Computed values

crystal  symmetry  case  functional  remark  result
LaSbS2Br2  P21/c  Br on S's site, site 4e at 0.16 0.07 0.81  r²SCAN+rVV10 with HSE06 band edges  further charges may be stable  unpaired electron number in the q = +1 state 0.00; unpaired electron number in the q = 0 state 1
Li8N2Te  I41md  Eu incorporated on the Li sublattice, on the 8b lattice site at 0, 0.15, 0.18  r²SCAN with HSE06 band edges  -  unpaired electron number in the q = +2 state 6; unpaired electron number in the q = +1 state 7; unpaired electron number in the q = 0 state 8
beta-K2CO3  C2/c  Cl incorporated on the O sublattice, crystallographic site 8f, atomic coordinates (0.17, 0.4, 0.69)  r²SCAN with HSE06 band edges  -  unpaired electron number in the q = +1 state 0.00; unpaired electron number in the q = 0 state 1; unpaired electron number in the q = -1 state 0.00
Ca2Se3O8  P-1  vacant Ca site, atomic position 2i: 0.26, 0.54, 0.65  r²SCAN with HSE06 band edges  further charges may be stable  unpaired electron number in the q = +2 state 0.00; unpaired electron number in the q = 0 state 0.00; unpaired electron number in the q = -1 state 1; unpaired electron number in the q = -2 state 0.00
ferroelectric NbLiO3  -  vacant Li site  r²SCAN with HSE06 band edges  -  unpaired electron number in the q = +2 state 1; unpaired electron number in the q = +1 state 0.00; unpaired electron number in the q = -1 state 0.00
wurtzite-stannite Cu2HgGeS4  Pmn21  Sb on Ge's site  r²SCAN with HSE06 band edges  -  unpaired electron number in the q = +1 state 0.00; unpaired electron number in the q = 0 state 1
calcium aluminum sulfide CaAl4S7  Pmn21  Al on the Ca site  r²SCAN with HSE06 band edges  -  unpaired electron number in the q = +1 state 0.00; unpaired electron number in the q = 0 state 1; unpaired electron number in the q = -1 state 0.00
tetragonal scheelite VBiO4  -  interstitial Bi  r²SCAN with HSE06 band edges  -  unpaired electron number in the q = +3 state 0.00; unpaired electron number in the q = +2 state 1; unpaired electron number in the q = +1 state 0.00
ScAgP2Se6  P-31c  Cl incorporated on the Se sublattice  r²SCAN+rVV10 with HSE06 band edges  -  unpaired electron number in the q = +1 state 0.00; unpaired electron number in the q = 0 state 1; unpaired electron number in the q = -1 state 0.00
zinc indium gallium oxide ZnInGaO4  R3m  Ti incorporated on the In sublattice  r²SCAN with HSE06 band edges  further charges may be stable  unpaired electron number in the q = +1 state 0.00; unpaired electron number in the q = 0 state 1
orthorhombic perovskite TiBaO3  -  N incorporated on the O sublattice, crystallographic site 4e, x/a = 0.5, y/b = 0.24, z/c = 0.27  r²SCAN with HSE06 band edges  By its imaginary polar vibration the perfect crystal would distort at 0 K, and these numbers are for the undistorted form  unpaired electron number in the q = +3 state 0.00; unpaired electron number in the q = +2 state 1; unpaired electron number in the q = +1 state 0.00; unpaired electron number in the q = -1 state 0.00
CaPdP2O7  Imma  F on O's site, site 8h at 0 0.06 0.7  r²SCAN with HSE06 band edges  -  unpaired electron number in the q = +1 state 0.00; unpaired electron number in the q = 0 state 1
ScLi2IO6  R3  N incorporated on the O sublattice, on the 9b lattice site at 0.01, 0.38, 0.45  r²SCAN with HSE06 band edges  -  unpaired electron number in the q = +1 state 2; unpaired electron number in the q = 0 state 1; unpaired electron number in the q = -1 state 0.00
rubidium samarium oxide RbSmO2  R-3m  F incorporated on the O sublattice  r²SCAN with HSE06 band edges  further charges may be stable  unpaired electron number in the q = +1 state 0.00; unpaired electron number in the q = 0 state 1
calcium tungsten oxide Ca3WO6  R-3  Cl incorporated on the O sublattice, crystallographic site 18f, atomic coordinates (0.03, 0.19, 0.4)  r²SCAN with HSE06 band edges  further charges may be stable  unpaired electron number in the q = +1 state 0.00; unpaired electron number in the q = 0 state 1
beta-YF3  -  Ca incorporated on the Y sublattice  r²SCAN with HSE06 band edges  further charges may be stable  unpaired electron number in the q = 0 state 1; unpaired electron number in the q = -1 state 0.00
anhydrite (CaSO4)  Cmcm  Mg incorporated on the Ca sublattice  r²SCAN with HSE06 band edges  -  unpaired electron number in the q = +1 state 1; unpaired electron number in the q = 0 state 0.00; unpaired electron number in the q = -2 state 0.00
Pb2ZrTiO6  R3m  F on O's site, site 9b at 0.17 0.83 0.29  r²SCAN with HSE06 band edges  further charges may be stable  unpaired electron number in the q = +1 state 0.00; unpaired electron number in the q = 0 state 1
lead zirconium oxide PbZrO3  Pbam  vacant Pb site, 4h position, fractional coordinates 0.19, 0.12, 0.5  r²SCAN with HSE06 band edges  further charges may be stable; The perfect crystal gains by a distortion that a defect or a carrier set off in another calculation, so it is probably unstable at 0 K, and these numbers are for the undistorted form  unpaired electron number in the q = -1 state 1; unpaired electron number in the q = -2 state 0.00
Ag2GeS3  Cmc21  V on Ge's site  r²SCAN with HSE06 band edges  -  unpaired electron number in the q = +1 state 0.00; unpaired electron number in the q = 0 state 1; unpaired electron number in the q = -1 state 2
MgBa2Si2O7  P-421m  Al incorporated on the Mg sublattice  r²SCAN with HSE06 band edges  -  unpaired electron number in the q = +1 state 0.00; unpaired electron number in the q = 0 state 1; unpaired electron number in the q = -1 state 0.00
SiO2  I-42d  N incorporated on the O sublattice  r²SCAN with HSE06 band edges  -  unpaired electron number in the q = +1 state 2; unpaired electron number in the q = 0 state 1; unpaired electron number in the q = -1 state 0.00
VAg3Se3S  R3m  vacant Ag site  r²SCAN+rVV10 with HSE06 band edges  -  unpaired electron number in the q = 0 state 1; unpaired electron number in the q = -1 state 0.00
K4GeSe4  P-43n  vacant K site, crystallographic site 8e, x/a = 0.15, y/b = 0.15, z/c = 0.15  r²SCAN+rVV10 with HSE06 band edges  further charges may be stable  unpaired electron number in the q = 0 state 1; unpaired electron number in the q = -1 state 0.00